DFT results

We ran r2SCAN on Y₅In₃Al (P6₃/mcm) and found that its nearest-neighbour bond length d(Y–Al) is 3.03 angstrom, its nearest-neighbour bond length d(Y–In) is 3.12 angstrom and its dNN(Y–Y) is 3.32 angstrom. When BaAg₂HfF₈ (P2/m) is calculated with r2SCAN, the ⟨V_Bader⟩(Ag) is 20.7 Å³, the ⟨V_Bader⟩(Ba) is 24.5 Å³, the ⟨V_Bader⟩(Hf) is 9.8 Å³ and the ⟨V_Bader⟩(F) is 14.7 Å³. When Au₂Ga₂SiO₄ (P-3m1) is calculated with r2SCAN, the formation energy from the elements is -1.49 eV/atom. We ran r2SCAN on LaRh₃Ge₂ (P6/mmm) and found that its ħω_p (intraband, unscreened) is 4.51 eV, its smallest principal value of unscreened ħω_p is 2.69 eV, its ħω of the lowest plasmon is 14.24 eV, its solar absorptance at zero transmittance is 41 %, its T_vis of a 10 nm film is 27 % and its hyperbolic spectral bandwidth Δ(ħω) is 0.00 eV. We ran r2SCAN with HSE06 band edges on H at an interstitial site in Sr₂Zr₇O₁₆ (R-3) (in the growth regime where the defect forms most readily) (remark: further charges may be stable) and found that its formation energy in the +1 charge state with the Fermi level at the valence band maximum is -1.92 eV and its formation energy in the -1 charge state with the Fermi level at the valence band maximum is 5.30 eV. When Ac₂Pu₂O₇ (Fd-3m) is calculated with r2SCAN, the n-type DOS effective mass is 8.8 m0, the Nc at 300 K is 6.6e+20 cm^-3, the separation between the lowest conduction band and the next one of the same spin is 0.04 eV, the ΔE from CBM to opposite-spin CBM is 0.29 eV, the effective mass of holes is 14 m0 and the hole density-of-states effective mass is 9.6 m0. We ran r2SCAN+SOC on p-type carriers in BaSr₂Ti₂O₇ (I4/mmm) and found that its thermoelectric power at 900 K and a carrier density of 1e+18 cm⁻³ is 847 uV/K, its thermoelectric power at 900 K and a carrier density of 1e+19 cm⁻³ is 649 uV/K, its thermoelectric power at 900 K and a carrier density of 1e+20 cm⁻³ is 452 uV/K and its thermoelectric power at 900 K and a carrier density of 1e+21 cm⁻³ is 263 uV/K. When orthorhombic BaCl₂ (001) on a hexagonal AcBr₃ (10-10) substrate is calculated with r2SCAN+rVV10 with HSE06 band edges, the Ev(film) - Ev(substrate) is -0.354 eV and the Ec(film) - Ec(substrate) is 0.968 eV.